Computed values

- Hf4Ga2GeC (#164): SevenNet-l3i5 (machine-learned potential) min. optical phonon freq. at Γ (imag. as negative) 46.46 cm^-1
- ordered Ba0.5Sr0.5Te (#160): PET-MAD-S 1.6 (machine-learned potential) min. optical phonon freq. at Γ (imag. as negative) 75.07 cm^-1
- TlUF6 (#148): DFT-HSE06 (remark: doubtful) min. optical phonon freq. at Γ (imag. as negative) 25.30 cm^-1
- Rh2CuAl2 (P3m1): PET-OMat-S (machine-learned potential) min. optical phonon freq. at Γ (imag. as negative) 141.1 cm^-1
- Ba2Rh2Al (#166): DFT-PBEsol min. optical phonon freq. at Γ (imag. as negative) 35.22 cm^-1
- Mg5CuNi2O8 (#123): MACE-MPA-0 (machine-learned potential) min. optical phonon freq. at Γ (imag. as negative) 135.1 cm^-1
- BaCaSn3O8 (#8): MACE-MPA-0+D3(BJ) (machine-learned potential) min. optical phonon freq. at Γ (imag. as negative) 95.45 cm^-1
- ordered In0.4Al0.6N (#166): DFT-PBEsol min. optical phonon freq. at Γ (imag. as negative) 89.31 cm^-1, directionally averaged lattice thermal conductivity κL at 300 K 11.29 W/m-K, phonon thermal conductivity perpendicular to the c-axis at 300 K 12.56 W/m-K, c-axis phonon thermal conductivity κph at T = 300 K 8.741 W/m-K, lattice thermal conductivity (κxx + κyy + κzz)/3 at 300 K with one isotope per element 11.30 W/m-K
- Cs2Mg2Si2O7 (#162): DFT-PBEsol min. optical phonon freq. at Γ (imag. as negative) 52.19 cm^-1, one-third of the trace of the high-frequency dielectric tensor 3.489, orientationally averaged refractive index in the long-wavelength limit 1.868, refractive index difference ne − no -0.010
- Cs3RbBr4 (Cmmm): DFT-PBEsol min. optical phonon freq. at Γ (imag. as negative) 25.72 cm^-1, one-third of the trace of the high-frequency dielectric tensor 2.640, orientationally averaged refractive index in the long-wavelength limit 1.625
- PdAuSb2 (P-3m1): SevenNet-l3i5 (machine-learned potential) min. optical phonon freq. at Γ (imag. as negative) 30.49 cm^-1
- TiBiS2 (P-6m2): DFT (LDA) min. optical phonon freq. at Γ (imag. as negative) 44.11 cm^-1
- CaCdPH (R-3m): DFT-PBEsol min. optical phonon freq. at Γ (imag. as negative) 72.91 cm^-1
- CsLiHgF6 (P3m1): DFT-HSE06 min. optical phonon freq. at Γ (imag. as negative) -580.8 cm^-1
- Ti2RuSi2 (#71), +1.6% biaxial strain in the (001) plane, other dimensions held: DFT-PBEsol min. optical phonon freq. at Γ (imag. as negative) 143.9 cm^-1
- LiBiW2O8 (#82): DFT-PBEsol min. optical phonon freq. at Γ (imag. as negative) -94.35 cm^-1, one-third of the trace of the high-frequency dielectric tensor 5.070, orientationally averaged refractive index in the long-wavelength limit 2.252, refractive index difference ne − no -0.065
- AlB2-type ScZn2, -1% biaxial strain in the (0001) plane: DFT-r2SCAN min. optical phonon freq. at Γ (imag. as negative) 119.3 cm^-1
- NiAs-type scandium monotelluride, +3% uniaxial strain along [11-20], other dimensions held: DFT-PBEsol min. optical phonon freq. at Γ (imag. as negative) 114.8 cm^-1
- MoNi4 (I4/m), -1.5% biaxial strain in the (001) plane: SevenNet-0 (machine-learned potential) min. optical phonon freq. at Γ (imag. as negative) 167.3 cm^-1
- BaPb2Ta2O8 (R3m): DFT-PBEsol min. optical phonon freq. at Γ (imag. as negative) -54.98 cm^-1, one-third of the trace of the high-frequency dielectric tensor 4.601, orientationally averaged refractive index in the long-wavelength limit 2.145, refractive index difference ne − no 0.010
- MgTe (R-3m), +0.5% biaxial strain in the (0001) plane: rev-vdW-DF2 min. optical phonon freq. at Γ (imag. as negative) 59.82 cm^-1
- Sn2PbSi5 (#111), -1.5% uniaxial strain along [001]: GFN1-xTB (tight binding) min. optical phonon freq. at Γ (imag. as negative) 26.49 cm^-1
- CaCuAgIn (F-43m): DFT-PBEsol min. optical phonon freq. at Γ (imag. as negative) 71.98 cm^-1
- hcp cadmium, -2.25% uniaxial strain along [11-20], other dimensions held: DFT-r2SCAN min. optical phonon freq. at Γ (imag. as negative) 35.38 cm^-1, dimensionless electron–phonon coupling λel-ph 0.682, electronic mean free path at T = 300 K 11.51 nm [experiment: unstrained Cd (hcp, P63/mmc): electron–phonon coupling constant = 0.38]